First-principles data

formula	space group	theory	result
ordered In0.5Ga0.5Se0.5Te0.5	P3m1, No. 156	PET-OMAD-S+D3(BJ) (machine-learned potential)	unit cell volume (16 atoms) 441.0 Å³; volume per atom 27.57 Å³
ScAlTa2O8	Cmmm, No. 65	DFT-r2SCAN	volume of the unit cell 266.7 Å³; number of formula units Z 2
cubic Si3N4	-	WC	unit cell volume (Z = 8) 467.7 Å³
Ag2SiTe2Se	Cmc21	r²SCAN+rVV10	cell volume (Z = 4) 668.6 Å³